{"formula": "TiTa2WN4", "sg": "P3m1", "xc": "r²SCAN+SOC", "unit-cell volume [Å³]": 82.79, "number of atoms in the cell": 8}
{"formula": "hcp Ta", "sg": "P6₃/mmc", "xc": "PET-OMat-S (machine-learned potential)", "unit-cell volume [Å³]": 37.53, "number of atoms in the cell": 2}
{"formula": "TaRuNiAl", "sg": "P4mm", "xc": "AM05", "unit-cell volume (4 atoms) [Å³]": 55.06}
{"formula": "MgGa₂SiN₄", "sg": "Pmm2", "xc": "DFT (LDA)", "unit-cell volume [Å³]": 86.20, "number of formula units Z": 1}
{"formula": "KTcCuH9", "sg": "Amm2", "xc": "DFT-r2SCAN", "unit-cell volume (Z = 2) [Å³]": 258.2}
{"formula": "Zn7Ge(SH)8Cl8", "sg": "P1", "xc": "DFT-r2SCAN", "unit-cell volume [Å³]": 681.6, "number of atoms in the cell": 32}
{"formula": "Ge₆As₂Te₉", "sg": "R3m", "xc": "vdW-DF-cx", "unit-cell volume (hexagonal axes) [Å³]": 1514, "number of formula units Z": 3}
{"formula": "NaGaO₂", "sg": "Pnma", "xc": "r²SCAN+rVV10", "unit-cell volume (16 atoms) [Å³]": 195.0}
{"formula": "Li₃Ni₅Si₂", "sg": "R3̄m", "xc": "DFT-r2SCAN", "unit-cell volume (hexagonal axes, Z = 3) [Å³]": 311.4}
{"formula": "Y₄SnPTe₂", "sg": "P2/m", "xc": "SevenNet-0 (machine-learned potential)", "unit-cell volume (Z = 1) [Å³]": 224.6, "volume per atom [Å³]": 28.07}
{"formula": "LuF₃", "sg": "P3̄m1", "xc": "DFT-PBEsol", "unit-cell volume [Å³]": 55.05, "number of formula units Z": 1, "volume per atom [Å³]": 13.76}
{"formula": "Zr2MnFeRu4", "sg": "I4/mmm", "xc": "PET-OMat-S (machine-learned potential)", "unit-cell volume (Z = 2) [Å³]": 247.6, "volume per atom [Å³]": 15.47}